AM05 gives CaMgSe2 (space group R-3m, rhombohedral) a unit cell volume (hexagonal axes) of 276.9 Å³, a number of atoms in the cell of 12 and a volume per atom of 23.08 Å³. DFT-r2SCAN gives FeAu8 (space group I4/mmm, tetragonal) a unit cell volume of 308.5 Å³ and a number of formula units Z of 2. PET-OMat-S (machine-learned potential) gives TaNb2Mo3 (space group Cmmm) a unit cell volume (Z = 2) of 203.0 Å³ and a volume per atom of 16.92 Å³. r²SCAN+rVV10 gives alpha-tin a unit cell volume (8 atoms) of 279.2 Å³ and a volume per atom of 34.91 Å³. MS2 gives CsHoZnTe3 (space group Cmcm, orthorhombic) a unit cell volume of 862.6 Å³ and a number of formula units Z of 4. MS0 gives Pb3SrO4 (space group Cmmm, orthorhombic) a unit cell volume (Z = 2) of 282.3 Å³. r²SCAN+U predicts that Ba2UVO6 (space group Fm-3m) has a unit cell volume (Z = 4) of 586.4 Å³ and a volume per atom of 14.66 Å³. DFT-r2SCAN predicts that RuRh2 (space group C2/m, monoclinic) has a unit cell volume (Z = 4) of 163.9 Å³. DFT (LDA) predicts that In3Al3PSb5 (space group P3m1) has a unit cell volume of 355.6 Å³, a number of atoms in the cell of 12 and a volume per atom of 29.63 Å³. DFT (LDA) gives Y3AgZn2 (space group P-3m1, trigonal) a unit cell volume of 128.8 Å³ and a number of formula units Z of 1. DFT-PBEsol gives La3CoSb (space group Pm-3m, cubic) a unit cell volume of 140.4 Å³ and a number of formula units Z of 1. DFT-r2SCAN gives Pb2HgSe2Cl2 (space group C2/m, monoclinic) a unit cell volume (14 atoms) of 446.4 Å³. DFT-r2SCAN gives Zr2Ti2Co2In5 (space group P2/m) a unit cell volume (Z = 1) of 210.3 Å³. r²SCAN+rVV10 predicts that CoPt3 (space group Pm-3m) has a unit cell volume of 57.29 Å³ and a number of formula units Z of 1. HSE06+D3 predicts that Y12In11SbS36 (space group Pm, monoclinic) has a unit cell volume (Z = 1) of 1581 Å³. DFT-r2SCAN predicts that LiCo2As2 (space group I4/mmm, tetragonal) has a unit cell volume of 148.1 Å³ and a number of formula units Z of 2. DFT-HSE06 predicts that K2Pb2AsP (space group R3m, rhombohedral) has a unit cell volume (hexagonal axes) of 589.3 Å³ and a number of atoms in the cell of 18. DFT (LDA) predicts that cesium tetrachloromanganate(II) (space group I4/mmm, tetragonal) (remark: not the ground state) has a unit cell volume (14 atoms) of 400.8 Å³. DFT-r2SCAN gives HfZrPtCo (space group F-43m, cubic) a unit cell volume (16 atoms) of 280.4 Å³. DFT (LDA) gives LaH3O3 (space group P63/m, hexagonal) a unit cell volume (Z = 2) of 132.1 Å³. DFT-r2SCAN predicts that BeCu2GeS4 (space group C2) has a unit cell volume (Z = 2) of 274.0 Å³. DFT-PBEsol gives Sn3Si2GeN8 (space group Cm) a unit cell volume (28 atoms) of 308.1 Å³ and a volume per atom of 11.00 Å³. DFT-HSE06 gives orthorhombic lanthanum indate a unit cell volume of 280.3 Å³, a number of formula units Z of 4 and a volume per atom of 14.01 Å³. DFT-r2SCAN predicts that CdZn4O5 (space group I4/mmm, tetragonal) has a unit cell volume (20 atoms) of 247.4 Å³.